The (110) surface of MgSiO3 post-perovskite [Cmcm] (7.7 Å film) was studied in PBEsol+D3(BJ), where its surface electron affinity χ equals 2.95 eV. Within HSE12, SnCdPb2Se4(11-20) surface [R3m, rhombohedral] (6.3 Å slab) is found to have a surface electron affinity χ of 4.18 eV. Within HSE, BiCa(10-10) surface [P6_3/mmc, hexagonal] (4.2 Å slab) (remark: doubtful) is found to have a surface electron affinity χ of 2.38 eV. chalcopyrite GaAgSe2(110) surface (terminated by Se over AgGa, from the bulk band edges) was studied in r²SCAN+rVV10, where its surface electron affinity χ equals 4.81 eV. Within HSE, Sn2CdPb2S5(11-20) surface [R-3m, rhombohedral] (8.1 Å slab) is found to have a surface electron affinity χ of 3.16 eV. A 2D slab of C3NH5Cl was studied in SCAN, where its electron affinity χ equals 2.43 eV. Within HSE, Bi2SrTe4(0001) surface [R-3m, rhombohedral] (terminated by Te over Bi, from the bulk band edges) is found to have a surface electron affinity χ of 4.36 eV. The (100) surface of half-Heusler TbNiSb [F-43m] (ending in TbSb over Ni, from the bulk band edges) was studied in HSE (remark: 4f levels left out), where its surface electron affinity χ equals 3.02 eV. A (110) slab of YAG (Al5Y3O12) [Ia-3d, cubic] (terminated by half a plane of Al over O, from the bulk band edges) was studied in r²SCAN, where its surface electron affinity χ equals 2.02 eV. A 2D slab of Mo2Sn2S5Se3 [Cm, monoclinic] (1 monolayer) was studied in r²SCAN+D3(BJ)-ATM (remark: doubtful), where its surface electron affinity χ equals 5.16 eV. Within rVV10, a 2D slab of Al2Se5 [C2/m, monoclinic] (layer count 4) is found to have a surface electron affinity χ of 4.23 eV. Within PBEsol+D3, a 2D slab of Bi2Se2Te [R3m, rhombohedral] (layer count 3) (remark: doubtful) is found to have a surface electron affinity χ of 4.61 eV. A (110) film of Cs2Ga2As2O (about 8 Å thick (on the ordered crystal's own axes), with Tl for the outermost Cs) was studied in TASK, where its electron affinity χ equals 2.30 eV. MnNiCa3O6(10-11) surface [R-3c, rhombohedral] (terminated by O over CaNi, from the bulk band edges) was studied in HSE, where its surface electron affinity χ equals 1.60 eV. Within HSE, BaSiO3(11-1) surface [C2/c, monoclinic] (terminated by O (out of SiO) over O, Si (out of SiO) and O, from the bulk band edges) is found to have a surface electron affinity χ of 1.09 eV. Within HSE06+D3(BJ), a 2D slab of Ge3AsP2 [C2/m, monoclinic] (layer count 2) is found to have a surface electron affinity χ of 3.74 eV. A 2D slab of Pb2CaBr6 [C2/m, monoclinic] (1 monolayer) was studied in r²SCAN+rVV10, where its surface electron affinity χ equals 3.66 eV. Within r²SCAN, Ti2Mg2BaO7(110) surface [Imm2, orthorhombic] (terminated by half a plane of O over MgO, from the bulk band edges) is found to have a surface electron affinity χ of 3.68 eV. Al2ZnGeN4(101) surface [I-42m, tetragonal] (terminated by half a plane of Zn over N, from the bulk band edges) was studied in HSE, where its surface electron affinity χ equals 2.42 eV. TaYSr2O6(001) surface [I4/m, tetragonal] (terminated by YTaO4 over O, from the bulk band edges) was studied in HSE, where its surface electron affinity χ equals 0.54 eV. The (10-1) surface of patronite VS4 [C2/c] (ending in S (out of 3 S) over 2 S (out of 3 S) and S, from the bulk band edges) was studied in HSE, where its surface electron affinity χ equals 3.57 eV. chalcopyrite AlInAs2(001) surface (terminated by half a plane of InAl over 2 As, from the bulk band edges) was studied in r²SCAN+rVV10, where its surface electron affinity χ equals 3.76 eV. Within HSE, Hg5O4Cl2(130) surface [Ibam, orthorhombic] (terminated by Cl (out of Hg2Cl) over Cl, HgO2, 2 O, Hg, 2 Hg (out of Hg2Cl) and 2 Hg, from the bulk band edges) is found to have a surface electron affinity χ of 5.96 eV. Ca4GeSe5(110) surface [I4, tetragonal] (terminated by CaSe over CaSe, CaSe and CaSe, from the bulk band edges) was studied in r²SCAN+rVV10, where its surface electron affinity χ equals 2.34 eV. Within r²SCAN+rVV10, InAgTeSe(110) surface [Cc, monoclinic] (terminated by Ag over Te, from the bulk band edges) is found to have a surface electron affinity χ of 4.73 eV. Within HSE06@PBE, PbMgSSe(11-20) surface [P-6m2, hexagonal] (7.9 Å slab) is found to have a surface electron affinity χ of 3.35 eV. The (010) surface of Cs2AgCuO4 [Amm2] (5.2 Å film) was studied in GGA-PBEsol, where its surface electron affinity χ equals 2.10 eV. Within r²SCAN, ZrCuKSe3(010) surface [Cmcm, orthorhombic] (terminated by half a plane of K over 2 Se, from the bulk band edges) is found to have a surface electron affinity χ of 1.54 eV. The (101) surface of BaTe2 [I4/mcm] (ending in Te over Ba, from the bulk band edges) was studied in r²SCAN+rVV10, where its surface electron affinity χ equals 3.25 eV. Within r²SCAN, TaLaON2(001) surface [Fmmm, orthorhombic] (terminated by LaN over TaON, from the bulk band edges) is found to have a surface electron affinity χ of 1.78 eV. Within HSE, TiUBaO6(001) surface [P2_1/c, monoclinic] (terminated by O over TiO, from the bulk band edges) is found to have a surface electron affinity χ of 3.25 eV. Within HSE, the (201) surface of Ba4MnGa2S6F4 [Cmce] (ending in S over Ga, from the bulk band edges) is found to have a surface electron affinity χ of 1.40 eV.